| crystal | space group | case | functional | remark | result |
|---|---|---|---|---|---|
| Eu(HF2)2 | Fddd | - | r2SCAN meta-GGA | - | CBM effective mass 0.55 m₀ |
| RbAg2SbS4 | P3221 | - | HSE06 hybrid DFT | - | calculated energy band gap 1.8 eV |
| Ba2YTaO6 | I4/m | electrons | HSE06+SOC | - | thermopower at 900 K for a doping level of 1e+18 cm⁻³ -734 μV/K; thermopower at 900 K for a doping level of 1e+19 cm⁻³ -536 μV/K; thermopower at 900 K for a doping level of 1e+20 cm⁻³ -340 μV/K; thermopower at 900 K for a doping level of 1e+21 cm⁻³ -160 μV/K |
| Nb5Te4(100) on top of WSe2(0001) | - | - | r2SCAN+rVV10 with HSE06 band edges | this method failed a lab check: a barrier's change between two metals on one substrate | n-type Schottky barrier 0.459 eV; p-type Schottky barrier 0.957 eV |
| A15 Ta3Au | Pm-3n, No. 223 | +1% uniaxial strain along [001], other dimensions held | r2SCAN meta-GGA | - | electronic density of states near the Fermi level (within about 0.2 eV) 1.384 states/eV per atom; E_strain 2.109 meV atom⁻¹; uniaxial tensile stress (negative in compression) 3.940 GPa |
| monoclinic C11H7N | P2_1, No. 4 | +0.75% biaxial strain in the (001) plane | r2SCAN+D4 | - | CBM effective mass 3.19 m₀ |
| melt-quenched amorphous hafnium yttrium oxynitride (Hf0.66Y0.34O1.114N0.477) | - | - | r2SCAN+rVV10 | a learned potential made the glass | ρ 8.258 g/cc; elastic modulus 140 GPa; ⟨CN_cation⟩ 5.99; mean nearest-neighbour bond distance 2.193 Å; energy of formation ΔE_f -3.13 eV per atom |
| tetragonal AgAlSiSe4 | I-4, No. 82 | Se-on-Si antisite (Se(Si)) | r2SCAN+rVV10 with HSE06 band edges | further charges may be stable | PL band width W(300 K) for hole capture by the -1 state 0.41 eV |
| tetragonal UAsSb | P4/nmm, No. 129 | neutral Sb-on-As antisite (Sb(As)), 24-atom cell | SOGGA11 | - | electronic density of states near the Fermi level (within about 0.4 eV) 1.983 states/eV per atom; spin polarization near the Fermi level 0.40 %; largest on-site spin moment 1.681 Bohr magnetons |
| tetragonal HoAgTe2 | P-42_1m, No. 113 | - | r2SCAN+rVV10 and r2SCAN | signs depend on the cell's orientation | piezo coefficient d14 -3.7 pC/N; piezo coefficient d36 -14.5 pC/N |
| V2IBr5 | P1 | - | r2SCAN+U+rVV10 | - | splitting between the top valence band and the next same-spin band 0.01 eV |
| cubic K2NaCuF6 | Fm-3m, No. 225 | - | r2SCAN meta-GGA | - | energy above the ground-state hull 0.0 meV atom⁻¹; E_coh 3.80 eV per atom; mass density 3.37 g/cc |
| tetragonal Sr2NiZn4Ga3 | P-4m2, No. 115 | - | r2SCAN meta-GGA | - | electric field gradient V_zz at Sr -0.93 ×10²¹ V/m²; EFG asymmetry parameter η at the Sr site 0.80; modulus of the strontium nuclear quadrupole coupling e²Qq/h 6.86 MHz; highest Sr NQR frequency 1.08 MHz; electric field gradient V_zz at Ni 1.47 ×10²¹ V/m²; EFG asymmetry parameter η at the Ni site 0.00 |
| Sc2ZnGa | - | thin (110)-oriented layer, about 9 Å thick | HSE06 hybrid DFT | - | electron work function 3.9 eV |
| monoclinic Ag4Hg4V3O12(AsO4) | C2, No. 5 | - | derived from HSE06, and from the study of doping limits (r2SCAN, against HSE06's band edges) | - | energy span from the hole-doping limit to the electron-doping limit 0.59 eV |
| SnIn4Te7 | P-3m1 | - | vdW-DF2 | - | enthalpy of formation -0.2 eV per atom |
| Bi4In9Ga3S24 | Pm | - | r2SCAN+rVV10 | - | m*_e (∥ layers) 0.40 m₀; m*_DOS (electrons) 0.72 m₀; N_c at 300 K 1.5e+19 cm^-3; energy difference between the first and second conduction bands 0.03 eV; hole mass 2.3 m₀; intralayer hole effective mass 2.4 m₀ |
| tetragonal RhTaO4 | I4_1md, No. 109 | - | r2SCAN meta-GGA | - | highest linear electro-optical (Pockels) coefficient 2.74 pm/V; max. electro-optic FOM (n³r) 55.5 pm/V; largest electro-optic n³r normalised to the permittivity along the field 2.82 pm/V |
| tetragonal TiNbAu | P4/nmm, No. 129 | - | r2SCAN meta-GGA | - | nearest-neighbour Ti–Au distance 2.74 Å; shortest Nb–Nb distance 2.80 Å |
| TaMo2Si6 | C222 | - | r2SCAN meta-GGA | - | average QTAIM atomic volume of Ta 13.4 Å^3; average QTAIM atomic volume of Mo 14.4 Å^3; average QTAIM atomic volume of Si 13.5 Å^3 |
| rhombohedral CsTe2O6 | R-3m, No. 166 | - | r2SCAN meta-GGA | - | bandgap pressure coefficient α_P 30.0 meV/GPa; calculated derivative of the band gap with respect to ln V -3.48 eV; calculated hydrostatic deformation potential of the lowest direct gap (dE/d ln V) -3.34 eV; bulk modulus of elasticity 116 GPa |
| monolayer ZrSe2 on W(111) | - | - | r2SCAN+rVV10 | the sheet didn't stay whole | unrelaxed work of separation W_sep 2.20 J/m²; height of the monolayer above the substrate surface 1.86 Å; WF of the contact 4.20 eV; ΔE_vac on adding the sheet 0.884 eV |
| cubic CaLa3S4 | Pm-3m, No. 221 | - | r2SCAN+rVV10 | - | real part of the dielectric function at 633 nm -1.1; imaginary part of the dielectric function at 633 nm 1.6 |
| orthorhombic Ni2PtSi | Pmma, No. 51 | - | LAK | doubtful: it includes the strain energy of another functional's geometry | enthalpy of formation -0.3 eV per atom |
| rhombohedral ZrRh4Zn3 | R-3m, No. 166 | - | r2SCAN meta-GGA | - | average interband ε₂ between 800 and 2500 nm 28 |
| YCu2Ga3 | C2/m | (100) surface | r2SCAN+rVV10 | - | electron work function 4.3 eV |
| tetragonal Fe3Co4Ge | P4/mmm, No. 123 | at 8 GPa | PBEsol+SOC | - | magnetization M 1.8 μ_B/atom |
| orthorhombic Ba2BiSb2 | Immm, No. 71 | - | r2SCAN+rVV10 | - | density of states at the Fermi level with spin-orbit coupling 0.40 per eV per atom |
| tetragonal Li2Ni5MnO8 | P4_122, No. 91 | element: Li | r2SCAN+U | - | mean binding energy E_b of the Li atoms 3.72 eV; average voltage for complete lithium deintercalation 3.72 V; volume change upon lithium uptake relative to the lithium-free structure 1.5 %; decomposition energy after full lithium extraction (negative if stable) 50 meV atom⁻¹; strain ε_max on complete Li removal 0.6 % |
| tetragonal Ca2Rh4PdSb3 | P-4m2, No. 115 | - | r2SCAN meta-GGA | - | bare conduction-electron plasma energy E_p 3.14 eV; lowest of the three principal unscreened plasma energies 2.71 eV; lowest volume plasmon energy E_p 14.19 eV; localised surface plasmon Q factor (−ε_1/ε_2) for 633 nm light 0.29; fraction of incident sunlight absorbed by an opaque specimen 42 %; luminous transmittance of a 10 nm thick film 32 % |
| triclinic Gd4Zr3O12 | P-1, No. 2 | - | r2SCAN meta-GGA | - | dν/dP of the highest-wavenumber mode 4.2 cm-1/GPa; Gruneisen parameter of the highest phonon mode 0.99; lowest mode gamma of vibrations at 50 cm-1 or higher -0.5; bulk modulus (K) 165 GPa |
| tetragonal MgCrSe2 | P4/mmm, No. 123 | at 300 K | r2SCAN meta-GGA | - | median free path ℓ of the phonons that carry heat 26 nm; median velocity of the phonons responsible for heat conduction 2.5 km s⁻¹; median relaxation time of heat-carrying phonons 10 ps |